DFT results

Task: estimate the r2SCAN+U+rVV10 result for CsMnMoCl6 (P312).
Answer: E_hull 30 meV/atom and calculated density 2.92 g/cm^3

Task: estimate the r²SCAN result for HgPaF6 (Fm-3m).
Answer: E_hull 179 meV/atom, cohesion energy 4.70 eV per atom, calculated density 4.27 g/cm^3 and formation enthalpy with spin-orbit coupling -3.193 eV per atom

Q: What does r2SCAN+rVV10 give for NbPCl10 (P-1)?
A: The E_hull is 0.0 meV/atom, the cohesion energy is 3.20 eV per atom and the calculated density is 2.57 g/cm^3.

Task: estimate the r2SCAN+rVV10 result for CsHgZnCl5 (C2/c).
Answer: E_hull 38 meV/atom, cohesion energy 2.67 eV per atom, calculated density 4.09 g/cm^3 and formation enthalpy with spin-orbit coupling -1.443 eV per atom

Task: estimate the r2SCAN+U result for Li2FeF6 (P4_2/mnm).
Answer: E_hull 0.0 meV/atom and calculated density 3.25 g/cm^3

Q: What does r2SCAN+U give for Ag2FeNpO6 (C2/m)?
A: The E_hull is 82 meV/atom and the calculated density is 8.15 g/cm^3.

Q: What does r2SCAN+rVV10 give for Tl2CaCl3F (Immm)?
A: The E_hull is 82 meV/atom, the cohesion energy is 3.83 eV per atom, the calculated density is 5.02 g/cm^3 and the formation enthalpy with spin-orbit coupling is -2.099 eV per atom.

Task: estimate the r2SCAN+U result for FeB2O4 (P-1).
Answer: E_hull 17 meV/atom and calculated density 4.14 g/cm^3

Task: estimate the r2SCAN+U+rVV10 result for FrMoCl6 (C2/c).
Answer: E_hull 3 meV/atom, calculated density 3.88 g/cm^3 and formation enthalpy with spin-orbit coupling -1.306 eV per atom

Task: estimate the r²SCAN result for Y2Mo4O15 (P2_1/c).
Answer: E_hull 0.0 meV/atom, cohesion energy 6.10 eV per atom and calculated density 3.98 g/cm^3

Q: What does r²SCAN give for SrNbF7 (P2_1/m)?
A: The E_hull is 0.0 meV/atom, the cohesion energy is 5.33 eV per atom and the calculated density is 4.42 g/cm^3.

Task: estimate the r²SCAN result for CrCoSi (Pnma).
Answer: E_hull 0.0 meV/atom, cohesion energy 4.68 eV per atom and calculated density 6.43 g/cm^3

Q: What does r2SCAN+rVV10 give for CsAtBr4 (C2/c)?
A: The E_hull is 0.0 meV/atom, the calculated density is 4.80 g/cm^3 and the formation enthalpy with spin-orbit coupling is -0.891 eV per atom.

Q: What does r2SCAN+U give for CaMnF6 (Fm-3m)?
A: The E_hull is 12 meV/atom and the calculated density is 2.62 g/cm^3.
As measured, CaMnF6 (LiSbF6 type, R-3) has a density of 3.07 g/cm³ (powder, X-ray density).

Task: estimate the r²SCAN result for TlNpWO6 (C2/m).
Answer: E_hull 73 meV/atom, cohesion energy 5.93 eV per atom, calculated density 7.61 g/cm^3 and formation enthalpy with spin-orbit coupling -2.426 eV per atom

Task: estimate the r²SCAN result for RbNaCd3O4 (Cm).
Answer: E_hull 7 meV/atom, cohesion energy 3.10 eV per atom and calculated density 5.52 g/cm^3

Task: estimate the r²SCAN result for Ba2AgSbO6 (I4/m).
Answer: E_hull 28 meV/atom, cohesion energy 4.56 eV per atom, calculated density 6.83 g/cm^3 and formation enthalpy with spin-orbit coupling -1.901 eV per atom

Task: estimate the r²SCAN result for AgCuIn2S4 (I-4).
Answer: E_hull 6 meV/atom, cohesion energy 3.52 eV per atom and calculated density 4.81 g/cm^3

Task: estimate the r²SCAN result for LiY(CO3)2 (C2/c).
Answer: E_hull 0.0 meV/atom, cohesion energy 6.11 eV per atom and calculated density 3.50 g/cm^3

Task: estimate the r2SCAN+rVV10 result for CsBr2 (I4/mmm).
Answer: E_hull 30 meV/atom, cohesion energy 2.64 eV per atom and calculated density 3.82 g/cm^3

Task: estimate the r²SCAN result for NaAlUO5 (C2/c).
Answer: E_hull 70 meV/atom, cohesion energy 6.09 eV per atom, calculated density 5.39 g/cm^3 and formation enthalpy with spin-orbit coupling -3.078 eV per atom

Task: estimate the r2SCAN+U result for Ba4La2Cu2O9 (P-4n2).
Answer: E_hull 0.0 meV/atom and calculated density 6.44 g/cm^3

Q: What does r²SCAN give for FeSi64 (P-43m)?
A: The E_hull is 37 meV/atom, the cohesion energy is 4.64 eV per atom and the calculated density is 2.38 g/cm^3.

Q: What does r2SCAN+U give for CsCoRhF6 (Imma)?
A: The E_hull is 0.0 meV/atom and the calculated density is 4.75 g/cm^3.

Q: What does r2SCAN+U give for SrSnVO5 (C2/c)?
A: The E_hull is 54 meV/atom, the calculated density is 5.08 g/cm^3 and the formation enthalpy with spin-orbit coupling is -2.537 eV per atom.

Task: estimate the r2SCAN+U result for NaCeO2 (I4_1/amd).
Answer: E_hull 0.0 meV/atom and calculated density 5.15 g/cm^3

Q: What does r2SCAN+rVV10 give for Tl4U3PuSe8 (R-3m)?
A: The E_hull is 4 meV/atom, the cohesion energy is 4.55 eV per atom, the calculated density is 8.33 g/cm^3 and the formation enthalpy with spin-orbit coupling is -1.187 eV per atom.

Task: estimate the r2SCAN+rVV10 result for NaBaIF2 (P4mm).
Answer: E_hull 69 meV/atom, cohesion energy 4.38 eV per atom, calculated density 4.00 g/cm^3 and formation enthalpy with spin-orbit coupling -3.060 eV per atom

Task: estimate the r2SCAN+U+rVV10 result for KVBr4 (P-1).
Answer: E_hull 51 meV/atom and calculated density 3.79 g/cm^3

Q: What does r²SCAN give for CaMg14ZnO16 (P4/mmm)?
A: The E_hull is 42 meV/atom, the cohesion energy is 5.14 eV per atom and the calculated density is 3.77 g/cm^3.

Q: What does r²SCAN give for barite-type calcium sulfate (Pnma)?
A: The E_hull is 44 meV/atom, the cohesion energy is 5.08 eV per atom and the calculated density is 3.20 g/cm^3.
In experiments on CaSO4 (Cmcm), the cohesive energy is 4.9883 eV per atom (298 K, enthalpy of atomisation at 298.15 K) and the density is 2.96 g/cm³ (anhydrous).

Task: estimate the r2SCAN+U result for BiMnFeAmO6 (P2_1).
Answer: E_hull 82 meV/atom, calculated density 9.30 g/cm^3 and formation enthalpy with spin-orbit coupling -2.028 eV per atom